DFT results

Pt1 Ru7 in Fmm2 / GGA-PBEsol / cell volume: 432.1 Å³ / number of atoms in the cell: 32 / volume per atom: 13.50 Å³
hcp Gd in P63/mmc / GGA-PBEsol / cell volume (2 atoms): 62.64 Å³
Ti6CuTe2 in P-62m / SCAN / conventional cell volume (Z = 1): 156.1 Å³
Au4 Ba2 Cd2 Hg1 Zn1 in C222 / r2SCAN+SOC / cell volume V: 499.4 Å³ / number of formula units Z: 2
CsCl-type CoAl / r²SCAN / unit cell volume: 22.76 Å³ / number of formula units Z: 1
Ni1 S1 Se1 in P213 / GGA-PBEsol / cell volume V (Z = 4): 182.4 Å³ / volume per atom: 15.20 Å³
Co1 In2 in I4/mcm / LDA / unit-cell volume: 211.5 Å³ / number of atoms in the cell: 12 / volume per atom: 17.62 Å³
Co1 Fe5 Ga2 in Pbam / r²SCAN / conventional cell volume (Z = 2): 193.1 Å³
Br1 Mg1 N1 Zn1 in Pmma / r²SCAN / volume of the unit cell (Z = 2): 150.6 Å³
Al3 C4 Ti3 in P3m1 / GGA-PBEsol / cell volume: 121.5 Å³ / number of atoms in the cell: 10
ordered Sn0.5Ge0.5 in P2 / GFN1-xTB (tight binding) / cell volume V (12 atoms): 241.2 Å³
Sc3Mg4Al in Immm / GGA-PBEsol / conventional cell volume (Z = 2): 344.2 Å³
Ag4 Al3 Ga1 Se8 in P1 / GGA-PBEsol / unit cell volume (16 atoms): 386.4 Å³ / volume per atom: 24.15 Å³
12R-Ba4CeMn3O12 / r2SCAN+U / cell volume (hexagonal axes): 842.4 Å³ / number of formula units Z: 3 / volume per atom: 14.04 Å³
At1 Ca2 O6 Rb1 in R-3 / r²SCAN / volume of the conventional unit cell (hexagonal axes, 30 atoms): 504.0 Å³ / volume per atom: 16.80 Å³
rhombohedral Sb2Se3 / PET-MAD-S 1.6+D3(BJ) (machine-learned potential) / unit cell volume (hexagonal axes, Z = 3): 405.9 Å³
Mg2MnAu9 in P4/mmm / r²SCAN / unit cell volume: 207.0 Å³ / number of atoms in the cell: 12 / volume per atom: 17.25 Å³
Ag1 Ca1 O4 Sb1 in I-4 / r²SCAN / unit-cell volume: 271.1 Å³ / number of atoms in the cell: 14
Be2 Co2 Gd1 in I4/mmm / r²SCAN / unit-cell volume (Z = 2): 134.0 Å³
FrAuS in Cmcm / PET-MAD-S 1.6 (machine-learned potential) (remark: doubtful: it relaxed to a cell whose proportions differ from the given one's by over 8%) / volume of the conventional unit cell (12 atoms): 430.0 Å³
B2 Fe5 Hf3 in P4/mbm / GGA-PBE / cell volume (Z = 2): 243.6 Å³
ZrNi2Al5 in I4/mmm / r²SCAN / volume of the conventional unit cell (Z = 2): 231.4 Å³ / volume per atom: 14.46 Å³
IrCoCdSi in P4mm / LDA / conventional cell volume: 52.76 Å³ / number of formula units Z: 1
Cu6 In1 in P-3m1 / r²SCAN / unit-cell volume (70 atoms): 928.9 Å³